DFT results

MnMgBi₂O₆ (R3) by r2SCAN+U → heat capacity Cv at 50 K 38 J/(mol K), heat capacity Cv at 100 K 83 J/(mol K), heat capacity Cv at 200 K 159 J/(mol K), heat capacity Cv at 298 K 197 J/(mol K), heat capacity Cv at 600 K 234 J/(mol K), heat capacity Cv at 1000 K 244 J/(mol K)
MgZn2-type Zn₂Ti by PBEsol+DMFT → Sommerfeld parameter γ 16.170 mJ/(mol K²)
IrCuAu (P4/nmm) by r2SCAN meta-GGA → ΔE_hull 63 meV per atom, cohesive energy 4.79 eV atom⁻¹, N(EF) 0.37 per eV per atom, band-structure Sommerfeld coefficient γ_band 2.58 mJ/(mol K²), calculated density 17.29 g/cc, ΔEf with SOC 0.019 eV atom⁻¹
Pt₃Pd₂Nb (P2₁/m) by r2SCAN meta-GGA → ΔE_hull 14 meV per atom, cohesive energy 5.77 eV atom⁻¹, N(EF) 0.54 per eV per atom, band-structure Sommerfeld coefficient γ_band 7.68 mJ/(mol K²), calculated density 16.06 g/cc, ΔEf with SOC -0.478 eV atom⁻¹
Sr6Nb7O21 (R-3) by r2SCAN meta-GGA → ΔE_hull 4 meV per atom, cohesive energy 6.52 eV atom⁻¹, N(EF) 0.22 per eV per atom, band-structure Sommerfeld coefficient γ_band 18.0 mJ/(mol K²), calculated density 5.54 g/cc
GaFe₇ (Im3̄m) by r2SCAN, quasi-harmonic to first order, at constant pressure, with the electrons' part, if any → CP (r²SCAN, T = 300 K) 188.0 J/(mol K)
Li4Sr3Si2N6 (C2/m) by r2SCAN meta-GGA → heat capacity Cv at 50 K 38 J/(mol K), heat capacity Cv at 100 K 99 J/(mol K), heat capacity Cv at 200 K 206 J/(mol K), heat capacity Cv at 298 K 270 J/(mol K), heat capacity Cv at 600 K 340 J/(mol K), heat capacity Cv at 1000 K 362 J/(mol K)
Mo₂NbTa₃ (P4/mmm) by r2SCAN meta-GGA → ΔE_hull 17 meV per atom, cohesive energy 7.06 eV atom⁻¹, N(EF) 0.94 per eV per atom, band-structure Sommerfeld coefficient γ_band 13.32 mJ/(mol K²), calculated density 13.39 g/cc, ΔEf with SOC -0.139 eV atom⁻¹